AlB2-type B$_{2}$Cr / DFT-PBEsol / ΔH$_{f}$ -0.38 eV per atom; vs measured: formation enthalpy = -130 kJ/mol (298 K)
trigonal NbS$_{3}$Se$_{5}$W$_{3}$ in #156 / rev-vdW-DF2 / ΔH$_{f}$ -0.76 eV per atom
hexagonal intermetallic AgZn$_{5}$ in #189 / MACE-MPA-0 (machine-learned potential) / elastic stiffness constant C$_{44}$ 26.74 GPa / ν$_{VRH}$ 0.361 / v$_{L}$ (polycrystal) 3.571 km s⁻¹ / polycrystalline transverse sound velocity 1.664 km s⁻¹ / elastic-constant Debye temperature T$_{D}$ 225.2 K
C15 Fe$_{2}$Y / DFT-r2SCAN / average vacancy-set energy 1.47 eV
tetragonal lithium silver mercury iodide (LiAgHgI$_{4}$) in #82 / r²SCAN+rVV10 / splitting of the top two valence bands 0.00 eV
YIr4B4 in P42/n, C substituting for B, 1 in 16 / DFT-r2SCAN / lattice parameter along the a axis 7.625 Å / lattice constant c 3.937 Å / average distance from the dopant atom to the nearest neighboring atom 1.808 Å / volume change per atom -0.094 %
orthorhombic cesium lutetium magnesium selenide (CsLuMgSe$_{3}$) in #63 / r²SCAN+rVV10 / band center ε_4p − E$_{VBM}$ of occupied Se states -1.62 eV
monoclinic Ge$_{2}$O$_{11}$Rb$_{3}$U$_{2}$ in #14 / r²SCAN+U / atomic volume 18.1 A^3/atom
triclinic SeTe in #1, H in an interstitial position, at the defect's most favorable μ limit / r²SCAN+rVV10 with HSE06 band edges / formation energy (E$_{F}$ = E$_{g}$/2) 1.42 eV
rhombohedral intermetallic Ca$_{4}$Ag$_{3}$ in #166 / DFT-r2SCAN / electronic density of states at the Fermi level N(E$_{F}$) 0.91 per eV per atom
trigonal actinium tin chloride (Ac$_{2}$SnCl$_{2}$) in #164 / r²SCAN+rVV10 shifted to the HSE06 gap / n$_{⊥c}$ (λ = 589 nm) 2.47 / refractive index along the c axis at 589 nm 3.56
BiCu7O12 in Im-3 / r²SCAN+U / shear modulus G 95 GPa / modulus of elasticity 245 GPa
Mg2Ga2Te5 in P-3m1 / r²SCAN+rVV10 (remark: without LO-TO splitting) / ω$_{max}$(Γ) 272 cm⁻¹
C6H7ClN2O3 in P21/c / r²SCAN+rVV10 shifted to the HSE06 gap / refractive index in the long-wavelength limit 1.79 / electronic contribution to the dielectric constant 3.19 / optical constant n at 589 nm 1.84 / Δn (long-wavelength limit) 0.399 / optical birefringence at 589 nm 0.449 / Abbe number 17
HgAs2 in P-3m1 / r²SCAN+SOC (remark: The undoped crystal's own electrons and holes change the coefficient by 10 μV/K or more up to 10¹⁸ per cm³ at 300 K, up to 10¹⁹ at 600 K and up to 10²⁰ at 900 K, and the second set's often at heavier doping and lower temperature too. Those values, of which some even have their sign reversed, hang on the gap, and on giving electrons and holes the same relaxation time. r2SCAN usually makes a gap too narrow. HSE06 gives these bands a gap of 0.26 eV) / intrinsic Seebeck coefficient along the a axis at room temperature -427 μV K⁻¹ / intrinsic Seebeck coefficient along the a axis at 600 K -309 μV K⁻¹ / intrinsic Seebeck coefficient along the a axis at 900 K -272 μV K⁻¹ / c-axis Seebeck coefficient α$_{c}$ (undoped, T = 300 K) 286 μV K⁻¹ / c-axis Seebeck coefficient α$_{c}$ (undoped, T = 600 K) 168 μV K⁻¹ / c-axis Seebeck coefficient α$_{c}$ (undoped, T = 900 K) 116 μV K⁻¹
hexagonal intermetallic La$_{3}$Pd$_{2}$CuAl$_{3}$ in #189 / DFT-r2SCAN / copper 3d occupation number per atom 9.7 / E$_{F}$-referenced center of mass of the occupied Cu 3d partial DOS -3.40 eV / aluminum 3p occupation number per atom 2.2 / E$_{F}$-referenced center of mass of the occupied Al 3p partial DOS -2.27 eV
monoclinic SbTe$_{5}$Y$_{5}$ in #12 / r²SCAN+rVV10 (remark: metallic, and in good metals electrons carry most of the heat) / K/μ 1.61 / P-wave velocity V$_{P}$ 4.11 km s⁻¹ / transverse wave speed c$_{T}$ 2.40 km s⁻¹ / average acoustic velocity 2.66 km s⁻¹ / θ$_{D}$ 251 K / minimum lattice thermal conductivity 0.50 W/mK
oP32-Ge / DFT-HSE06 / theoretical smallest direct band-gap energy E$_{g}$,dir 0.85 eV / theoretical band gap including spin-orbit coupling 0.83 eV
cubic Ag$_{3}$Ge$_{3}$P$_{6}$Sn$_{2}$ in #217 / DFT-r2SCAN / phonon contribution to the Helmholtz free energy (T = 50 K) 36 meV atom⁻¹ / phonon contribution to the Helmholtz free energy (T = 100 K) 32 meV atom⁻¹ / phonon contribution to the Helmholtz free energy (T = 200 K) 13 meV atom⁻¹ / phonon contribution to the Helmholtz free energy (T = 298 K) -15 meV atom⁻¹ / phonon contribution to the Helmholtz free energy (T = 600 K) -145 meV atom⁻¹ / phonon contribution to the Helmholtz free energy (T = 1000 K) -376 meV atom⁻¹
La3CoGaS7 in P63 / DFT-r2SCAN / mean vibrational wavenumber of the La sublattice 105 cm⁻¹ / mean vibrational wavenumber of the Co sublattice 133 cm⁻¹ / mean vibrational wavenumber of the Ga sublattice 187 cm⁻¹ / mean vibrational wavenumber of the S sublattice 227 cm⁻¹
tetragonal hafnium titanium oxide (HfTiO$_{4}$) in #109 / DFT-r2SCAN / minimum Ti–O interatomic distance 1.94 Å / minimum Hf–O interatomic distance 2.06 Å
monoclinic intermetallic RbBi in #14 / r²SCAN+rVV10 / K/μ 2.13 / P-wave velocity V$_{P}$ 1.88 km s⁻¹ / transverse wave speed c$_{T}$ 1.01 km s⁻¹ / average acoustic velocity 1.13 km s⁻¹ / θ$_{D}$ 96 K / minimum lattice thermal conductivity 0.18 W/mK
orthorhombic Si$_{2}$Te in #63 / HSE06+SOC / σ/τ at zero doping and T = 300 K 0.81 ×10¹⁸ per Ω m s / σ/τ at zero doping and T = 600 K 3.2 ×10¹⁸ per Ω m s / σ/τ at zero doping and T = 900 K 6.4 ×10¹⁸ per Ω m s
orthorhombic calcium magnesium iron oxide (CaMgFe$_{2}$O$_{5}$) in #63 / r²SCAN+U / bulk elastic modulus 172 GPa